With DFT-r2SCAN, we obtain for YPtZn3 [P21/m, No. 11] a density of states at the Fermi energy of 0.38 per eV per atom.